Calculated properties

cobalt americium oxide Co4AmO8 [C2/m] / hybrid DFT (HSE06) / magnitude of the largest Am magnetic moment within atomic spheres: 4.79 μ_B
GeVO4 [I-4] / hybrid DFT (HSE06) / magnitude of the largest V magnetic moment within atomic spheres: 0.74 μ_B
sodium iron rhodium oxide Na2FeRhO4 [P2/m] / hybrid DFT (HSE06) / magnitude of the largest Fe magnetic moment within atomic spheres: 4.06 μ_B / magnitude of the largest O magnetic moment within atomic spheres: 0.21 μ_B
chromium tungsten oxide CrWO4 [Pc] / hybrid DFT (HSE06) / magnitude of the largest Cr magnetic moment within atomic spheres: 2.55 μ_B / magnitude of the largest W magnetic moment within atomic spheres: 0.40 μ_B
radium calcium protactinium oxide Ra2CaPaO6 [C2/m] / hybrid DFT (HSE06) / magnitude of the largest O magnetic moment within atomic spheres: 0.18 μ_B
BaIrCl6 [C2/c] / hybrid DFT (HSE06) / magnitude of the largest Ir magnetic moment within atomic spheres: 0.56 μ_B
MnC6O6N2H6S2F6 [P-1] / hybrid DFT (HSE06) / magnitude of the largest Mn magnetic moment within atomic spheres: 4.29 μ_B
sodium lithium cerium bromide Na2LiCeBr6 [P21/c] / hybrid DFT (HSE06) / magnitude of the largest Ce magnetic moment within atomic spheres: 0.99 μ_B
thallium copper palladium chloride TlCu2PdCl8 [P-1] / hybrid DFT (HSE06) / magnitude of the largest Cu magnetic moment within atomic spheres: 0.33 μ_B / magnitude of the largest Cl magnetic moment within atomic spheres: 0.10 μ_B
tantalum vanadium iodide TaVI6 [P-31m] / hybrid DFT (HSE06) / magnitude of the largest V magnetic moment within atomic spheres: 2.56 μ_B / magnitude of the largest Ta magnetic moment within atomic spheres: 0.56 μ_B
CaFe3O(PO4)3 [P21/m] / hybrid DFT (HSE06) / magnitude of the largest Fe magnetic moment within atomic spheres: 4.07 μ_B / magnitude of the largest O magnetic moment within atomic spheres: 0.12 μ_B
Ba2Mo2F11 [P32] / hybrid DFT (HSE06) / magnitude of the largest Mo magnetic moment within atomic spheres: 1.63 μ_B
lithium iron aluminum oxide Li2FeAlO4 [Pc] / hybrid DFT (HSE06) / magnitude of the largest Fe magnetic moment within atomic spheres: 3.84 μ_B / magnitude of the largest O magnetic moment within atomic spheres: 0.15 μ_B
potassium radium nickel fluoride KRa2Ni2F9 [R3m] / hybrid DFT (HSE06) / magnitude of the largest Ni magnetic moment within atomic spheres: 1.74 μ_B
strontium iron iridium oxide Sr3Fe2IrO9 [P-3m1] / hybrid DFT (HSE06) / magnitude of the largest Fe magnetic moment within atomic spheres: 3.87 μ_B / magnitude of the largest Ir magnetic moment within atomic spheres: 1.28 μ_B / magnitude of the largest O magnetic moment within atomic spheres: 0.23 μ_B
AgPb5Cl12 [C2/m] / hybrid DFT (HSE06) / magnitude of the largest Ag magnetic moment within atomic spheres: 0.41 μ_B / magnitude of the largest Cl magnetic moment within atomic spheres: 0.12 μ_B
calcium cobalt iron oxide Ca6Co3FeO12 [C2] / hybrid DFT (HSE06) / magnitude of the largest Fe magnetic moment within atomic spheres: 3.98 μ_B / magnitude of the largest Co magnetic moment within atomic spheres: 3.03 μ_B / magnitude of the largest O magnetic moment within atomic spheres: 0.14 μ_B
ilmenite-type MnTiO3 / hybrid DFT (HSE06) / magnitude of the largest Mn magnetic moment within atomic spheres: 4.17 μ_B; vs measured: ordered moment 4.6 μB (for Mn, neutron diffraction)
potassium barium ruthenium oxide KBaRu2O8 [C2/m] / hybrid DFT (HSE06) / magnitude of the largest Ru magnetic moment within atomic spheres: 0.62 μ_B / magnitude of the largest O magnetic moment within atomic spheres: 0.14 μ_B
Y3PN5 [I4/mcm] / hybrid DFT (HSE06) / magnitude of the largest N magnetic moment within atomic spheres: 0.50 μ_B
Co2P2O7 [P-1] / hybrid DFT (HSE06) / magnitude of the largest Co magnetic moment within atomic spheres: 2.64 μ_B
Cs3VOF5 [I4mm] / hybrid DFT (HSE06) / magnitude of the largest V magnetic moment within atomic spheres: 0.74 μ_B
Ba2MnTaO6 [I4/mmm] / hybrid DFT (HSE06) / magnitude of the largest Mn magnetic moment within atomic spheres: 3.33 μ_B
MoO(PO4) [Cc] / hybrid DFT (HSE06) / magnitude of the largest Mo magnetic moment within atomic spheres: 0.42 μ_B
CsMn(CO3)2 [P-1] / hybrid DFT (HSE06) / magnitude of the largest Mn magnetic moment within atomic spheres: 3.39 μ_B
lithium manganese bromide LiMnBr4 [P-1] / hybrid DFT (HSE06) / magnitude of the largest Mn magnetic moment within atomic spheres: 3.97 μ_B
nickel platinum oxide Ni2Pt3O8 [C2/m] / hybrid DFT (HSE06) / magnitude of the largest Ni magnetic moment within atomic spheres: 1.68 μ_B
rubidium sodium nickel chloride Rb3NaNi2Cl9 [P-3m1] / hybrid DFT (HSE06) / magnitude of the largest Ni magnetic moment within atomic spheres: 1.53 μ_B
barium copper niobium oxide Ba3CuNb2O9 [C2/m] / hybrid DFT (HSE06) / magnitude of the largest Cu magnetic moment within atomic spheres: 0.78 μ_B